Computed values

DFT-r2SCAN gives Y5PdSe4 in C2/m a C44 of 35.0 GPa, a C55 of 44.0 GPa, a C66 of 59.7 GPa, a C15 of -5.0 GPa, a C25 of -16.8 GPa and a C35 of 17.9 GPa. DFT-r2SCAN gives La4Zr3O12 in P-1 a C44 of 67.3 GPa, a C55 of 56.3 GPa, a C66 of 68.8 GPa, a C14 of -5.2 GPa, a C15 of 7.8 GPa and a C16 of -11.3 GPa. r²SCAN+rVV10 gives skutterudite EuOs4Sb12 a C11 of 218 GPa, a C12 of 57.4 GPa and a C44 of 44.3 GPa. DFT-r2SCAN gives YbCu2Ge2 in I4/mmm a C11 of 173 GPa, a C12 of 32.9 GPa, a C13 of 75.2 GPa, a C33 of 168 GPa, a C44 of 52.5 GPa and a C66 of 38.4 GPa. DFT-r2SCAN gives Ta2Al in I41/amd a C11 of 211 GPa, a C12 of 192 GPa, a C13 of 132 GPa, a C33 of 283 GPa, a C44 of 105 GPa and a C66 of 162 GPa. DFT-r2SCAN predicts that Hf3CoAl3Si2 in P-62m has a C11 of 228 GPa, a C12 of 103 GPa, a C13 of 94.6 GPa, a C33 of 248 GPa and a C44 of 121 GPa. DFT-r2SCAN gives CoGaAl2 in Cmcm a C44 of 72.2 GPa, a C55 of 99.7 GPa and a C66 of 87.4 GPa. DFT-r2SCAN predicts that Ba3Au4Ge2 in C2/m has a C44 of 16.0 GPa, a C55 of 24.1 GPa, a C66 of 14.3 GPa, a C15 of -6.5 GPa, a C25 of -11.9 GPa and a C35 of -8.4 GPa. DFT-r2SCAN predicts that Sc2PdIn in P4/mmm has a C11 of 135 GPa, a C12 of 65.7 GPa, a C13 of 78.2 GPa, a C33 of 103 GPa, a C44 of 51.3 GPa and a C66 of 47.6 GPa. DFT-r2SCAN predicts that Y5S6 in C2/m has a C46 of 22.5 GPa. r²SCAN+rVV10 gives Fr2TlBiI6 in Fm-3m a C11 of 39.6 GPa, a C12 of 3.7 GPa and a C44 of 3.2 GPa. DFT-r2SCAN predicts that Mo2Ir3B5 in Imm2 has a C11 of 582 GPa, a C12 of 157 GPa, a C13 of 152 GPa, a C22 of 664 GPa, a C23 of 218 GPa and a C33 of 518 GPa. DFT-r2SCAN predicts that ω-FeCu2Al7 has a C11 of 232 GPa, a C12 of 66.2 GPa, a C13 of 70.5 GPa, a C33 of 224 GPa, a C44 of 91.3 GPa and a C66 of 60.4 GPa. r²SCAN+rVV10 gives Y5TeSe4 in C2/m a C46 of -28.1 GPa. DFT-r2SCAN gives Ca2Ag3Ga2 in C2/m a C11 of 80.3 GPa, a C12 of 50.4 GPa, a C13 of 24.6 GPa, a C22 of 82.4 GPa, a C23 of 52.6 GPa and a C33 of 114 GPa. DFT-r2SCAN predicts that La2O2(O2) in Amm2 has a C11 of 186 GPa, a C12 of 62.8 GPa, a C13 of 76.7 GPa, a C22 of 218 GPa, a C23 of 65.9 GPa and a C33 of 131 GPa. DFT-r2SCAN gives Ca2InSnN in P4/mmm a C11 of 132 GPa, a C12 of 19.3 GPa, a C13 of 45.7 GPa, a C33 of 97.4 GPa, a C44 of 53.9 GPa and a C66 of 40.6 GPa. DFT-r2SCAN predicts that Y8Sn5Sb in I-4 has a C16 of -1.0 GPa. DFT-r2SCAN gives Cu2GeSe2S in Cmc21 a C11 of 120 GPa, a C12 of 53.5 GPa, a C13 of 38.6 GPa, a C22 of 119 GPa, a C23 of 38.7 GPa and a C33 of 139 GPa. DFT-r2SCAN predicts that Y2FePt3Si4 in P-4m2 has a C11 of 218 GPa, a C12 of 78.4 GPa, a C13 of 122 GPa, a C33 of 218 GPa, a C44 of 72.7 GPa and a C66 of 43.4 GPa. r²SCAN+U predicts that La2MnFeO6 in C2/m has a C44 of 66.4 GPa, a C55 of 81.9 GPa, a C66 of 55.8 GPa, a C15 of -36.2 GPa, a C25 of -7.9 GPa and a C35 of -19.5 GPa. DFT-r2SCAN predicts that La2CuZn2 in C2/m has a C44 of 22.6 GPa, a C55 of 10.9 GPa, a C66 of 11.9 GPa, a C15 of 0.1 GPa, a C25 of 3.2 GPa and a C35 of -6.4 GPa. DFT-r2SCAN predicts that Sc5ZrP6 in C2/m has a C44 of 89.3 GPa, a C55 of 89.0 GPa, a C66 of 75.3 GPa, a C15 of -19.6 GPa, a C25 of 19.7 GPa and a C35 of -0.1 GPa. r²SCAN+U gives AlTiO3 in P1 a C44 of 102 GPa, a C55 of 121 GPa, a C66 of 123 GPa, a C14 of -1.7 GPa, a C15 of 22.9 GPa and a C16 of -10.1 GPa.